{"compound": "amorphous 57Nb2O5·43La2O3", "method": "r²SCAN+rVV10", "remark": "a learned potential made the glass", "harmonic phonon specific heat at 100 K [J/(g K)]": 0.188, "harmonic phonon specific heat at 150 K [J/(g K)]": 0.270, "harmonic phonon specific heat at 200 K [J/(g K)]": 0.330, "harmonic phonon specific heat at 250 K [J/(g K)]": 0.374, "harmonic phonon specific heat at room temperature [J/(g K)]": 0.406, "harmonic phonon specific heat at 400 K [J/(g K)]": 0.447}